Computed values

According to r2SCAN+rVV10, the HfO2(100) (Pca21)/TaN(100) (Fm-3m) interface (remark: this method missed its lab check) has a static permittivity of the film along the normal of 18.6.

At the r2SCAN+rVV10 level, the Al2O3(100) (C2/m)/Rh(110) (Fm-3m) interface (remark: this method missed its lab check) shows a static permittivity of the film along the normal of 8.12.

At the r2SCAN+rVV10 level, the LaOF(001) (P4/nmm)/TaN(100) (Fm-3m) interface (remark: this method missed its lab check) shows a static permittivity of the film along the normal of 10.7.

According to r2SCAN+rVV10, the LaAlO3(110) (Pm-3m)/CoSi2(110) (Fm-3m) interface (remark: this method missed its lab check) has a static permittivity of the film along the normal of 29.6.

At the r2SCAN+rVV10 level, Pmc21 AlGaN2(010) on P63/mmc Co(10-11) (remark: this method missed its lab check) shows a static permittivity of the film along the normal of 8.77.